At the the learned potential PET-OMATPES level, MnCo4P in P3m1 shows a height above the crystal of the lowest other structure found, in a learned potential at its own relaxed structures of -21 meV per atom.